First-principles data

Formula	Space group	Method	Remark	Result
Sc2Rh4Zn2B	I4/mmm	r2SCAN	-	conventional cell volume (18 atoms) 255.1 Å³; volume per atom 14.17 Å³
Sc4InGaC2	R-3m	HSE06	-	cell volume V (hexagonal axes, 24 atoms) 429.3 Å³; volume per atom 17.89 Å³
CaGd3Se4	Cmmm	r2SCAN	not the ground state	volume of the unit cell 398.7 Å³; number of atoms in the cell 16
Pb2CaNAs	P4/mmm	MS2	-	unit cell volume 114.0 Å³; number of formula units Z 1
indium zinc sulfide	P6_3mc	r2SCAN+rVV10	-	volume of the conventional unit cell (14 atoms) 318.1 Å³; volume per atom 22.72 Å³
TaNb2Ru9	Cmmm	PBEsol	-	unit cell volume (Z = 2) 342.9 Å³; volume per atom 14.29 Å³
MnOsCoNi5	Pmm2	MACE-MPA-0 (machine-learned potential)	-	unit-cell volume (8 atoms) 93.69 Å³
Re2Al	I4/mmm	PBEsol	-	unit cell volume 84.60 Å³; number of atoms in the cell 6; volume per atom 14.10 Å³
ZrTi7N4	Amm2	GFN1-xTB (tight binding)	-	unit cell volume 298.0 Å³; number of formula units Z 2
HfRuSi	Pnma	r2SCAN+D3(BJ)-ATM	-	volume of the conventional unit cell 187.6 Å³; number of formula units Z 4; volume per atom 15.63 Å³
Pd2B	I4/mcm	PBEsol	-	unit cell volume 138.1 Å³; number of formula units Z 4
Sb4S3Te2Se	Pm	PBE+D3(BJ)	-	unit-cell volume (20 atoms) 539.2 Å³